First-principles data

| Formula | Symmetry | System | Method | Remark | Result |
|---|---|---|---|---|---|
| YCu4In intermetallic | F-43m | spin-paired calculation | r2SCAN meta-GGA | - | ρ_calc 8.22 g cm⁻³; cohesive energy 3.99 eV per atom; N(EF) 0.035 per eV per atom |
| Fe2B5C7 | Amm2 | - | DFT (PBEsol) | - | ρ_calc 3.77 g cm⁻³; signed distance to the hull of all other phases (positive above) 235 meV atom⁻¹; N(EF) 0.25 per eV per atom |
| La3Zn2Ga intermetallic | P4/mmm | - | r2SCAN meta-GGA | - | ρ_calc 6.417 g cm⁻³; mean distance to the closest neighbouring atom 3.243 Å; cell parameter a 3.737 Å; cell parameter along the c axis 11.43 Å; La-site bond length averaged over the 8 nearest neighbours 3.258 Å |
| AgScP2S6 | P-31c | - | r2SCAN+rVV10 | - | ρ_calc 3.18 g cm⁻³; signed distance to the hull of all other phases (positive above) -38 meV atom⁻¹; cohesive energy 4.08 eV per atom |
| BaAg2Ga intermetallic | R-3m | - | r2SCAN meta-GGA | - | ρ_calc 6.609 g cm⁻³; mean distance to the closest neighbouring atom 2.875 Å; cell parameter a 4.621 Å; cell parameter along the c axis 17.24 Å; Ag-site bond length averaged over the 6 nearest neighbours 2.778 Å |
| titanium antimonide (TiSb) | P213 | - | r2SCAN meta-GGA | - | ρ_calc 7.18 g cm⁻³; cohesive energy 4.15 eV per atom; N(EF) 0.528 per eV per atom |
| Mn3Fe3Ga2 intermetallic | P-4m2 | - | r2SCAN meta-GGA | - | ρ_calc 7.50 g cm⁻³; signed distance to the hull of all other phases (positive above) 47 meV atom⁻¹; cohesive energy 3.77 eV per atom; N(EF) 0.48 per eV per atom |
| copper magnesium aluminum selenide (CuMg2AlSe4) | I-4 | - | r2SCAN+rVV10 | - | ρ_calc 4.01 g cm⁻³; signed distance to the hull of all other phases (positive above) 23 meV atom⁻¹; cohesive energy 3.87 eV per atom |
| MnSn8Ge7F48 | Fmmm | - | r2SCAN0 | - | ρ_calc 3.55 g cm⁻³; signed distance to the hull of all other phases (positive above) 94 meV atom⁻¹ |
| Ti5Bi4 intermetallic | I4/m | - | r2SCAN+rVV10 | - | ρ_calc 8.44 g cm⁻³; signed distance to the hull of all other phases (positive above) -10 meV atom⁻¹; cohesive energy 4.13 eV per atom; N(EF) 0.57 per eV per atom |
| amorphous AsTe (atomic ratio As:Te = 15:85) | - | - | r2SCAN+rVV10 | - | volumetric mass density 5.611 g cm⁻³; E 17.878 GPa; CN_avg 2.365; average bond length d_avg 2.777 Å |
| LiSrIn4 intermetallic | Immm | - | r2SCAN+rVV10 | - | ρ_calc 5.74 g cm⁻³; signed distance to the hull of all other phases (positive above) 27 meV atom⁻¹; cohesive energy 2.78 eV per atom; N(EF) 0.24 per eV per atom |
| amorphous NiMoB (atomic ratio Ni:Mo:B = 50:17:33) | - | - | r2SCAN meta-GGA | a learned potential made the glass | density d 8.29 g cm⁻³ |
| cerium zirconium nitride (Ce2ZrN3) | P-3m1 | - | r2SCAN meta-GGA | - | ρ_calc 7.86 g cm⁻³; signed distance to the hull of all other phases (positive above) 23 meV atom⁻¹; cohesive energy 6.45 eV per atom; N(EF) 0.52 per eV per atom |
| tungsten aluminum germanide (W2Al3Ge) | P1 | - | r2SCAN meta-GGA | - | ρ_calc 9.61 g cm⁻³; signed distance to the hull of all other phases (positive above) 48 meV atom⁻¹; cohesive energy 5.19 eV per atom; N(EF) 0.23 per eV per atom |
| Li3Sn intermetallic | Fm-3m | - | DFT (PBEsol) | - | ρ_calc 3.369 g cm⁻³; mean distance to the closest neighbouring atom 2.816 Å; cell parameter a 6.504 Å; Li-site bond length averaged over the 8 nearest neighbours 2.816 Å |
| gallium vanadium oxide (Ga2VO4) | Imma | - | r2SCAN+U+rVV10 | - | ρ_calc 5.82 g cm⁻³; N(EF) 0.045 per eV per atom |
| amorphous Hf–Zr–Ti–Al–O (18.6 at.% Hf, 6.8 at.% Zr, 5.1 at.% Ti, 3.4 at.% Al and 66.1 at.% O) | - | - | r2SCAN+rVV10 | a learned potential made the glass | volumetric mass density 7.335 g cm⁻³; E 134.359 GPa; mean cation coordination number 6.131; average bond length d_avg 2.070 Å; formation energy E_f -3.599 eV per atom |
| Na2CN2 | C2/m | - | r2SCAN meta-GGA | - | ρ_calc 2.24 g cm⁻³; signed distance to the hull of all other phases (positive above) -161 meV atom⁻¹; cohesive energy 4.45 eV per atom |
| nickel tin oxide (Ni2SnO4) | Fd-3m | - | r2SCAN+U | - | ρ_calc 6.38 g cm⁻³; signed distance to the hull of all other phases (positive above) 65 meV atom⁻¹ |
| strontium magnesium beryllium arsenide (SrMgBe4As4) | P-3m1 | - | r2SCAN meta-GGA | - | ρ_calc 4.26 g cm⁻³; signed distance to the hull of all other phases (positive above) 15 meV atom⁻¹; cohesive energy 3.59 eV per atom |
| ZnAlPO | P1 | - | r2SCAN+rVV10 | - | ρ_calc 3.67 g cm⁻³; signed distance to the hull of all other phases (positive above) 139 meV atom⁻¹; cohesive energy 4.45 eV per atom |
| amorphous Al88Hf12 oxide | - | - | r2SCAN+rVV10 | a learned potential made the glass | density d 4.17 g cm⁻³ |
| V6TcRu intermetallic | I4/mmm | - | r2SCAN meta-GGA | - | ρ_calc 7.91 g cm⁻³; signed distance to the hull of all other phases (positive above) 9 meV atom⁻¹; cohesive energy 5.40 eV per atom; N(EF) 0.56 per eV per atom |